According to PET-OMAD-S (machine-learned potential), Pb6CdSnSe8 (P2/m, #10) has a conventional cell volume (16 atoms) of 437.2 Å³. At the r2SCAN level, Cr6O (P-31m, #162) shows a conventional cell volume of 75.08 Å³ and a number of formula units Z of 1. According to LDA, Sc3C2 (P-3m1, #164) has a conventional cell volume (5 atoms) of 77.20 Å³. According to r2SCAN, BaYZn2Ge2 (P-3m1, #164) has a conventional cell volume of 141.7 Å³ and a number of formula units Z of 1.